Computed values

formula & space group & theory & remark & result \\
\hline
monoclinic Sr$_3$Co$_2$CmO$_8$ & Cm, no. 8 & r²SCAN+U & - & density of states at the Fermi level 0.06 per eV per atom; γ$_{band}$ 0.16 ×10⁻⁴ k_B/K per atom; ρ$_{calc}$ 7.05 g cm⁻³; total magnetic moment 10 μB per formula unit; DFT+SOC formation energy -2.458 eV/atom \\
a-Ni$_{70}$B$_{30}$ & - & r2SCAN & a learned potential made the glass & density of states at the Fermi level 0.55 per eV per atom; band-structure Sommerfeld coefficient γ$_{band}$ 1.6 ×10⁻⁴ k_B/K per atom \\
Ba2EuNpO6 & P-1 & r²SCAN+U & - & density of states at the Fermi level 0.53 per eV per atom; γ$_{band}$ 12.4 mJ/(mol K²); ρ$_{calc}$ 7.46 g cm⁻³; N(E$_F$) including spin-orbit coupling 0.53 per eV per atom \\
tetragonal Sm$_2$Pd$_2$Pb & P4/mbm, no. 127 & r2SCAN & 4f levels left out & density of states at the Fermi level 0.53 per eV per atom; γ$_{band}$ 6.25 mJ/(mol K²); ρ$_{calc}$ 10.25 g cm⁻³; N(E$_F$) including spin-orbit coupling 0.53 per eV per atom \\
Ce11O20 & P-1 & r²SCAN+U & - & density of states at the Fermi level 0.88 per eV per atom; γ$_{band}$ 64.2 mJ/(mol K²); ρ$_{calc}$ 6.73 g cm⁻³ \\
a-Zr$_{56}$Ir$_{14}$Si$_5$P$_{25}$ (at.%) & - & r2SCAN & a learned potential made the glass & density of states at the Fermi level 0.60 per eV per atom; band-structure Sommerfeld coefficient γ$_{band}$ 1.7 ×10⁻⁴ k_B/K per atom \\
amorphous Ca64Ti26La10 & - & r2SCAN & a learned potential made the glass; the alloy has partly unmixed & density of states at the Fermi level 1.3 per eV per atom; band-structure Sommerfeld coefficient γ$_{band}$ 3.6 ×10⁻⁴ k_B/K per atom \\
rocksalt samarium monobismuthide (SmBi) & - & r²SCAN+rVV10 & 4f levels left out & density of states at the Fermi level 0.12 per eV per atom; γ$_{band}$ 0.56 mJ/(mol K²); ρ$_{calc}$ 9.16 g cm⁻³; N(E$_F$) including spin-orbit coupling 0.16 per eV per atom \\
orthorhombic CuNiCoO$_4$ & Imma, no. 74 & r²SCAN+U & - & density of states at the Fermi level 0.26 per eV per atom; γ$_{band}$ 4.27 mJ/(mol K²); ρ$_{calc}$ 6.13 g cm⁻³ \\
amorphous Cu66Si34 & - & r2SCAN & a learned potential made the glass; some cells are partly ordered & density of states at the Fermi level 0.27 per eV per atom; band-structure Sommerfeld coefficient γ$_{band}$ 0.76 ×10⁻⁴ k_B/K per atom \\
a-Al$_{90}$Y$_{10}$ & - & r2SCAN & a learned potential made the glass; some cells are partly ordered & density of states at the Fermi level 0.40 per eV per atom; band-structure Sommerfeld coefficient γ$_{band}$ 1.14 ×10⁻⁴ k_B/K per atom \\
a-Ni$_{51}$Cu$_{30}$P$_{19}$ (at.%) & - & r2SCAN & a learned potential made the glass & density of states at the Fermi level 0.50 per eV per atom; band-structure Sommerfeld coefficient γ$_{band}$ 1.4 ×10⁻⁴ k_B/K per atom \\